{"formula": "rhombohedral ZnB2GeO6", "sg": "R-3", "xc": "MACE-MPA-0 (machine-learned potential)", "minimum optical phonon frequency ω_min at the Γ point (imaginary modes negative) [1/cm]": 157.0}
{"formula": "orthorhombic ordered Mg0.5Cd0.5S0.75Te0.25", "sg": "Cmmm", "xc": "r²SCAN", "minimum optical phonon frequency ω_min at the Γ point (imaginary modes negative) [1/cm]": 40.25}
{"formula": "orthorhombic MgCd2Se2Te", "sg": "Cmc21", "xc": "r²SCAN", "minimum optical phonon frequency ω_min at the Γ point (imaginary modes negative) [1/cm]": 27.54, "average lattice thermal conductivity at 300 K [W m-1 K-1]": 3.305, "directionally averaged lattice thermal conductivity at 300 K without isotope scattering [W m-1 K-1]": 3.370}
{"formula": "trigonal SrRuTeO6", "sg": "P312", "case": "at 20 GPa", "xc": "vdW-DF2", "minimum optical phonon frequency ω_min at the Γ point (imaginary modes negative) [1/cm]": 66.16}
{"formula": "trigonal Ta2Nb2CN", "sg": "P3m1", "xc": "HSE06", "minimum optical phonon frequency ω_min at the Γ point (imaginary modes negative) [1/cm]": 75.87}
{"formula": "D03 Fe3Ga", "sg": "Fm-3m", "case": "+4.5% shear strain between [001] and [110]", "xc": "SevenNet-l3i5 (machine-learned potential)", "minimum optical phonon frequency ω_min at the Γ point (imaginary modes negative) [1/cm]": 149.0}
{"formula": "monoclinic ordered Rb0.5K1.5ZnAsH", "sg": "Pm", "case": "-3.6% uniaxial strain along [001], other dimensions held", "xc": "PBEsol", "minimum optical phonon frequency ω_min at the Γ point (imaginary modes negative) [1/cm]": 47.43, "average electronic part of the relative permittivity": 6.052, "isotropically averaged refractive index n(λ → ∞)": 2.460}
{"formula": "orthorhombic Ta2ZnAl", "sg": "Amm2", "case": "+2% biaxial strain in the (001) plane", "xc": "PBEsol", "minimum optical phonon frequency ω_min at the Γ point (imaginary modes negative) [1/cm]": 70.47}